Calculated properties

r²SCAN run on SrNiIrGe2 [I-4m2], 193Ir Mössbauer spectrum finished: isomer shift against Ir metal (Ir) = -0.01 mm/s
r²SCAN run on Sn4IrNi3La2 [No. 115], Ir-193 Mossbauer data finished: isomer shift against Ir metal (Ir) = -0.21 mm/s
r²SCAN run on AlPdIrZr [No. 216], Ir-193 Mossbauer data finished: isomer shift against Ir metal (Ir) = 1.22 mm/s, quadrupole splitting (Ir) = 0.00 mm/s
r²SCAN run on Al2IrRh [No. 225], Ir-193 Mossbauer data finished: isomer shift against Ir metal (Ir) = -0.36 mm/s, quadrupole splitting (Ir) = 0.00 mm/s
r²SCAN run on IrNbGe [No. 62], Ir-193 Mossbauer data finished: isomer shift against Ir metal (Ir) = -0.41 mm/s
r²SCAN run on HoIrSi [Pnma], 193Ir Mössbauer spectrum finished: isomer shift against Ir metal (Ir) = 0.42 mm/s
r²SCAN run on IrGd2Ba3O9 [No. 164], Ir-193 Mossbauer data finished: isomer shift against Ir metal (Ir) = 0.94 mm/s
r²SCAN run on GaIrNb14 [No. 65], Ir-193 Mossbauer data finished: isomer shift against Ir metal (Ir) = 1.70 mm/s